Computed values

Compound	Space group	Method	Magnetic moment per atom [μB per atom]
LaY2Ni2	Cmmm	DFT-r2SCAN	0.00
SrLaOs2N4	I4/mmm	DFT-r2SCAN	0.00
Na2CrMoS4	R-3m	DFT-r2SCAN	0.75
KCu3I4	I222	r2SCAN+rVV10	0.00
HfTa2Ru2B2	Cmmm	DFT-r2SCAN	0.04
NbI3Br	C2/m	r2SCAN+rVV10	0.00
zinc silicate phase II	-	DFT-r2SCAN	0.00
BaSrFe4O8	P21	DFT-r2SCAN	0.00